First-principles data

compound & space group & functional & remark & n-type pinning energy below the conduction band minimum [eV] \\
\hline
C12H6Li2O4 & P21/c & r²SCAN+rVV10 with HSE06 band edges & only lower bounds & -0.27 \\